First-principles data

r2SCAN meta-GGA run on Y₂N (R-3m), (10-17) surface finished: E_vac − EF = 3.00 eV